Calculated properties

* HfSbTe [P4/nmm]: r2SCAN volume of the conventional unit cell (6 atoms) 150.8 Å³, volume per atom 25.14 Å³
* ZrCu<sub>2</sub>Sn [P6<sub>3</sub>/mmc, no. 194]: PBEsol unit cell volume 131.7 Å³, number of formula units Z 2, volume per atom 16.47 Å³
* Ag2ZnGeSe4 [I-42m]: PET-OMAD-S (machine-learned potential) cell volume V 387.7 Å³, number of formula units Z 2
* PtAgCu<sub>3</sub> [Cm, no. 8]: PET-OMat-S (machine-learned potential) conventional cell volume (10 atoms) 139.5 Å³
* AlGaP2 [R3m]: PBE cell volume V (hexagonal axes) 250.6 Å³, number of atoms in the cell 12
* IrPt2NiSi4 [Pm]: MACE-MPA-0 (machine-learned potential) cell volume (Z = 1) 114.6 Å³
* Zr<sub>6</sub>RuIn<sub>2</sub> [P-62m, no. 189]: HSE06 unit cell volume 196.8 Å³, number of formula units Z 1
* Ba3Ti4O9 [C2]: r²SCAN+U volume of the unit cell (Z = 2) 433.0 Å³, volume per atom 13.53 Å³
* Rb<sub>2</sub>YTe<sub>3</sub>O<sub>12</sub> [R-3m, no. 166]: r2SCAN volume of the conventional unit cell (hexagonal axes) 862.9 Å³, number of atoms in the cell 54
* Gd<sub>2</sub>ThFe<sub>9</sub> [R3m, no. 160]: PET-OMat-S (machine-learned potential) unit cell volume (hexagonal axes, Z = 3) 554.8 Å³
* BaPd<sub>2</sub>Ga [Pmmn, no. 59]: r²SCAN+SOC unit cell volume 188.9 Å³, number of atoms in the cell 8
* Hf<sub>4</sub>ZrFe<sub>5</sub> [P4/mmm, no. 123]: r2SCAN unit-cell volume 155.2 Å³, number of formula units Z 1
* cubic strontium titanate: vdW-DF-cx conventional cell volume 59.71 Å³, number of atoms in the cell 5, volume per atom 11.94 Å³
* NaI [Fm-3m]: r2SCAN conventional cell volume 267.9 Å³, number of atoms in the cell 8, volume per atom 33.48 Å³
* Mo<sub>2</sub>RuIr<sub>5</sub>Al<sub>4</sub> [I4/mmm, no. 139]: PBEsol unit cell volume 328.5 Å³, number of formula units Z 2
* GaAl2BO6 [Pna21]: r2SCAN volume of the conventional unit cell 342.8 Å³, number of formula units Z 4, volume per atom 8.570 Å³
* ordered Sn<sub>0.5</sub>Ge<sub>0.5</sub> [F-43m, no. 216]: GFN1-xTB (tight binding) cell volume V (8 atoms) 226.2 Å³
* Ti<sub>4</sub>MoPt [P4/mmm, no. 123]: PBEsol volume of the conventional unit cell (6 atoms) 93.49 Å³, volume per atom 15.58 Å³
* Ag<sub>2</sub>CrO<sub>4</sub> (silver chromate) [Pnma, no. 62]: SCAN cell volume V (Z = 4) 380.0 Å³
* AlNb<sub>2</sub>C<sub>2</sub> [Immm, no. 71]: HSE06 unit cell volume 122.4 Å³, number of atoms in the cell 10
* Ta<sub>2</sub>O<sub>5</sub> (tantalum pentoxide) [Pmmn, no. 59]: r2SCAN unit cell volume (14 atoms) 193.3 Å³, volume per atom 13.81 Å³
* CuAg<sub>3</sub>Au<sub>3</sub>In<sub>5</sub> [P3m1, no. 156]: PBEsol cell volume (Z = 1) 253.2 Å³
* Ti<sub>3</sub>Ru<sub>4</sub>Sb<sub>2</sub> [R3m, no. 160]: r2SCAN cell volume (hexagonal axes) 439.8 Å³, number of formula units Z 3
* Nb6RuIr [Pm-3]: OFR2 conventional cell volume (Z = 1) 134.0 Å³, volume per atom 16.75 Å³